Computed values

Ba8Fe3N8 (C2/m, #12) / DFT (r2SCAN) / unit cell volume 842.8 Å³ / number of formula units Z 2
ordered Ba0.5Ca0.5Te (P4/mmm, #123) / BLYP / unit cell volume 163.1 Å³ / number of atoms in the cell 4 / volume per atom 40.77 Å³
rhombohedral aluminum carbide / r2SCAN-L / unit cell volume (hexagonal axes, Z = 3) 239.0 Å³
ordered Ga0.5In0.5As (Pmc21, #26) / hybrid DFT (HSE06) / unit cell volume 204.5 Å³ / number of atoms in the cell 8
SrO3 (Aea2, #41) / MS1 / unit cell volume 236.2 Å³ / number of formula units Z 4
ZnGaAlSiAs4 (I-4, #82) / r2SCANh / unit cell volume 352.6 Å³ / number of formula units Z 2
Ag4SF2 (I4/mmm, #139) / HSE06+D3 / unit cell volume (14 atoms) 274.4 Å³
NbAs (niobium arsenide) (Cmcm, #63) / HISS / unit cell volume 400.9 Å³ / number of formula units Z 12
CeWO4Br (Pc, #7) / r2SCAN+U / unit cell volume 462.3 Å³ / number of atoms in the cell 28
SrNbPO2 (P4/mmm, #123) / DFT-LDA / unit cell volume (5 atoms) 79.89 Å³ / volume per atom 15.98 Å³
Ca2AuN (Fm-3m, #225) / DFT (r2SCAN) / unit cell volume 302.9 Å³ / number of atoms in the cell 16
hexagonal dicobalt germanide (P63/mmc, #194) / PET-OMat-S (machine-learned potential) / unit cell volume (Z = 2) 69.44 Å³
Pt3Al (I4/mcm, #140) / MACE-MPA-0 (machine-learned potential) / unit cell volume (Z = 4) 242.4 Å³ / volume per atom 15.15 Å³
AgTe2O5 (C2/c, #15) / rev-vdW-DF2 / unit cell volume 482.3 Å³ / number of formula units Z 4 / volume per atom 15.07 Å³
MgAl (R-3m, #166) / MEAM (force field) / unit cell volume (hexagonal axes) 119.3 Å³ / number of formula units Z 3 / volume per atom 19.88 Å³
CaHOAt (C2/m, #12) / PET-MAD-S 1.6 (machine-learned potential) / unit cell volume 363.9 Å³ / number of formula units Z 4 / volume per atom 22.74 Å³
B2NAs (R3m, #160) / DFT (r2SCAN) / unit cell volume (hexagonal axes) 234.0 Å³ / number of atoms in the cell 24
kappa-phase Hf9W4B / DFT (PBEsol) / unit cell volume (28 atoms) 526.7 Å³
Bi12TiO20 (I23, #197) / LAK / unit cell volume (66 atoms) 1121 Å³
Mn3O2(PO4)2 (P-1, #2) / r2SCAN+U / unit cell volume (15 atoms) 167.6 Å³ / volume per atom 11.17 Å³
AlBiTaNbO8 (P2, #3) / WC / unit cell volume 142.7 Å³ / number of atoms in the cell 12 / volume per atom 11.89 Å³
SrCuTaS4 (P21/m, #11) / DFT (r2SCAN) / unit cell volume 369.0 Å³ / number of atoms in the cell 14 / volume per atom 26.36 Å³
NbFe2 (I4/mmm, #139) / r2SCAN+rVV10 / unit cell volume 81.90 Å³ / number of atoms in the cell 6
Cu3Al (P63/mmc) / DFT (PBEsol) / unit cell volume (Z = 2) 95.95 Å³
Ca2PdNiAs4 (Pm, #6) / DFT (r2SCAN) / unit cell volume (8 atoms) 158.6 Å³
Mg2PCl (I-42d, #122) / DFT (r2SCAN) / unit cell volume 398.7 Å³ / number of atoms in the cell 16
Pb4CdS2Se3 (R3m, #160) / PET-OMat-S (machine-learned potential) / unit cell volume (hexagonal axes) 823.6 Å³ / number of formula units Z 3 / volume per atom 27.45 Å³
rock-salt LaSb (Fm-3m) / MS2 / unit cell volume 274.1 Å³ / number of formula units Z 4
Hg2SeTe (R3m) / MACE-MPA-0+D3(BJ) (machine-learned potential) / unit cell volume (hexagonal axes) 391.1 Å³ / number of formula units Z 3
MgCd3S4 (P-4m2, #115) / DFT (r2SCAN) / unit cell volume 197.6 Å³ / number of formula units Z 1
Ga4N3Sb (P3m1, #156) / PET-MAD-S 1.6 (machine-learned potential) / unit cell volume 122.1 Å³ / number of formula units Z 1 / volume per atom 15.27 Å³
CSi7 (P-4m2, #115) / DFT (PBEsol) / unit cell volume 138.1 Å³ / number of formula units Z 1 / volume per atom 17.26 Å³